DFT results

DFT-r2SCAN predicts that interstitial Ni in amorphous InGaZnO4 (mean over sites) (remark: the same calculation in HSE06 failed its lab check; a learned potential made the glass) has a transition level above valence band (+3/+2) of 0.28 eV, a transition level above valence band (+2/+1) of 1.66 eV and a transition level above valence band (+1/0) of 2.21 eV.

r2SCAN+rVV10 with HSE06 band edges predicts that a Fe$_\text{Zn}$ center in ZnHg$_3$S$_4$ (P$\bar{4}$3m) has a transition level above valence band (+1/0) of 0.96 eV and a transition level below conduction band (+1/0) of 0.09 eV.

DFT-HSE06 gives a V$_\text{Ag}$ center in Ag$_{10}$Si$_3$S$_{11}$ (P$\bar{1}$) (Wyckoff site 2i, x = 0.39, y = 0.97, z = 0.3) a transition level above valence band (0/-1) of 0.16 eV and a transition level below conduction band (0/-1) of 1.85 eV.

DFT-HSE06 predicts that a N$_\text{Se}$ center in ScYSe$_3$ (C2/m) (Wyckoff 8j, x = 0.24, y = 0.16, z = 0.25) has a transition level above valence band (0/-1) of 0.01 eV and a transition level below conduction band (0/-1) of 1.43 eV.

r2SCAN+rVV10 with HSE06 band edges predicts that a F$_\text{Te}$ center in CdMgTe$_2$ (I$\bar{4}$2d) has a transition level above valence band (+1/-1) of 1.53 eV and a transition level below conduction band (+1/-1) of 0.92 eV.

DFT-HSE06 gives O on Sb's site in CdAlSbTe (R3m) a transition level above valence band (+1/-1) of 0.86 eV and a transition level below conduction band (+1/-1) of 0.92 eV.

r2SCAN with HSE06 band edges predicts that an Ag$_\text{Mg}$ center in GaMg$_2$AgS$_4$ (I$\bar{4}$2m) has a transition level above valence band (+1/0) of 0.45 eV, a transition level below conduction band (+1/0) of 2.82 eV, a transition level above valence band (0/-1) of 1.14 eV and a transition level below conduction band (0/-1) of 2.13 eV.

DFT-HSE06 predicts that a Mg$_\text{Ga}$ center in α-GaPO$_4$ (P3$_1$21) (remark: further charges may be stable) has a transition level above valence band (0/-1) of 1.12 eV and a transition level below conduction band (0/-1) of 5.57 eV.